## Cu$_3$AgNi in Imm2, -1.5% biaxial strain in the (001) plane
DFT-r2SCAN results
maximum first-shell bond length around silver: 2.947 Å

## SrLi$_2$GeS$_4$ in I-42m
r²SCAN shifted to the HSE06 gap results
long-wavelength refractive index: 2.15
electronic dielectric constant: 4.62
real part of the complex refractive index at 589 nm: 2.22
birefringence in the long-wavelength limit: 0.021
double refraction for 589 nm light: 0.026
ν$_d$: 21

## BeHgSe$_2$ in Pna2$_1$, substitutional Br on the Se site, site 4a at 0.05 0.6 0.67
DFT-HSE06 results
charge-state transition level (+1/0) referenced to the VBM: 1.91 eV
charge-state transition level (+1/0) under the CBM: 0.01 eV

## GaMoZr in Imma
DFT-r2SCAN results
ρλ along the worst axis: 13.7 ×10⁻¹⁶ Ω m²